{"compound": "tetragonal Pd₃Cu₁₂Au", "space_group": "P4/mmm", "method": "r2SCAN", "absorptive part of the interband relative permittivity at 3 eV": 9.0, "absorptive part of the interband relative permittivity at 5 eV": 5.3}
{"compound": "F-43m BeSe(110) on Pa-3 ZnSe2(110)", "method": "r2SCAN+rVV10 with HSE06 band edges", "VBO (BeSe − ZnSe₂) [eV]": -0.72, "CBO (BeSe − ZnSe₂) [eV]": 0.96}
{"compound": "monoclinic Tl₃Ac₂PuSe₆", "space_group": "C2/m", "method": "r2SCAN+rVV10", "NN Pu–Se separation [Å]": 2.95, "NN Ac–Se separation [Å]": 3.10, "NN Tl–Se separation [Å]": 3.30}
{"compound": "trigonal SnGeSe₃", "space_group": "P3̄1m", "method": "r2SCAN+rVV10", "theoretical Eg (1L) [eV]": 0.00}
{"compound": "Pb2Ti3O8", "space_group": "C2/m", "system": "electrons", "method": "HSE06 + spin-orbit coupling", "maximum S²σ/τ at 300 K [×10¹⁰ W/(m K² s)]": 6.0, "maximum S²σ/τ at 600 K [×10¹⁰ W/(m K² s)]": 17, "maximum S²σ/τ at 900 K [×10¹⁰ W/(m K² s)]": 25}
{"compound": "Sr2CaSnO", "space_group": "P4/mmm", "method": "r2SCAN+rVV10", "absorptive part of the interband relative permittivity at 0.5 eV": 7.7, "absorptive part of the interband relative permittivity at 0.75 eV": 7.0, "absorptive part of the interband relative permittivity at 1 eV": 7.0, "absorptive part of the interband relative permittivity at 1.25 eV": 7.4, "absorptive part of the interband relative permittivity at 1.5 eV": 7.7, "absorptive part of the interband relative permittivity at 2 eV": 8.5}
{"compound": "tetragonal Bi₂Cu₂O₂TeSe", "space_group": "P4mm", "method": "r2SCAN", "E above hull [meV atom⁻¹]": 24, "energy of cohesion [eV per atom]": 3.51, "density ρ [g/cm³]": 8.82, "ΔHf (incl. SOC) [eV per atom]": -0.554}
{"compound": "tetragonal TiTaMo₂", "space_group": "P4mm", "system": "(110) face, t_film = 4.4 Å", "method": "r2SCAN+SOC", "workfunction [eV]": 4.49}
{"compound": "monoclinic RbRh(PO₄)₂", "space_group": "C2/m", "method": "r2SCAN", "net magnetic moment μ [Bohr magnetons per atom]": 0.00}
{"compound": "R-3m GeSb2Te4(0001) on F-43m AlP(110)", "method": "r2SCAN+rVV10 with HSE06 band edges", "VBO (GeSb₂Te₄ − AlP) [eV]": 0.97}
{"compound": "monoclinic VB₂O₄", "space_group": "C2/c", "system": "at T = 600 K", "method": "r2SCAN+U", "phonon thermal conductivity [W m-1 K-1]": 19, "lattice thermal conductivity without isotope scattering [W m-1 K-1]": 19, "polycrystalline lattice thermal conductivity (100 nm grain size) [W m-1 K-1]": 13, "lattice thermal diffusivity αL [mm²/s]": 4.4, "volumetric heat capacity at constant volume [MJ/(m³ K)]": 4.22, "heat-capacity-weighted mean anharmonic linewidth relative to frequency (%)": 1.3}
{"compound": "orthorhombic PtGeTe", "space_group": "Pca2₁", "system": "temperature: 600, bands: hse06, carriers: holes, doping: 19", "method": "strained cells' stresses (r2SCAN+rVV10)", "longitudinal modulus used as AMSET input [GPa]": 223}